Crystal	Symmetry	Case	Theory	Remark	Result
ZnSn2O5	Cmcm	self-localized hole	r2SCAN meta-GGA	-	trapping energy 0.37 eV; level position above the VBM 0.98 eV; strain energy of the distorted lattice 0.61 eV
ordered Zn1.5Cd0.5BiPN4	P1	in the unit cell of Zn3CdIn2P2N8	PET-MAD-S 1.6 (machine-learned potential)	-	wavenumber of the lowest-lying optical phonon at the Brillouin zone centre (negative if imaginary) 59.95 1/cm
RhCu7	P4/mmm	-	GFN1-xTB (tight binding)	-	c44 35.58 GPa; Voigt-Reuss-Hill Poisson ratio ν_VRH 0.367; polycrystalline longitudinal elastic wave velocity vl 3.784 km/s; polycrystalline transverse sound velocity 1.736 km/s; Debye temperature from elastic constants 242.8 K
CrOF	Pmmn	-	r2SCAN+U+rVV10	-	calculated electronic band gap 2.44 eV
TiNiGe	Pnma	electrons	r2SCAN + SOC	The undoped crystal's own electrons and holes change the coefficient by 10 μV/K or more up to 10²⁰ per cm³ at 300 K, up to 10²¹ at 600 K and up to 10²¹ at 900 K, and the second set's often at heavier doping and lower temperature too. Those values hang on the overlap, and on giving electrons and holes the same relaxation time. HSE06 gives these bands no gap	600 K Seebeck coefficient when doped to 1e+18 carriers per cubic centimeter -33 μV K⁻¹; 600 K Seebeck coefficient when doped to 1e+19 carriers per cubic centimeter -34 μV K⁻¹; 600 K Seebeck coefficient when doped to 1e+20 carriers per cubic centimeter -40 μV K⁻¹; 600 K Seebeck coefficient when doped to 1e+21 carriers per cubic centimeter -76 μV K⁻¹
Cs2RbRuCl6	Fm-3m	-	r2SCAN+rVV10	-	average volume per atom 31.2 Å³ per atom
HfZr2Cu	P4/mmm	(001) biaxial strain, ε = -0.8%	sX-LDA	-	calculated electronic band gap 0.00 eV
Ca2HgF6	Immm	(001) biaxial strain, ε = +1.2%	DFT-LDA	-	elastic strain energy 1.725 meV per atom; average in-plane stress (tensile positive) 1.748 GPa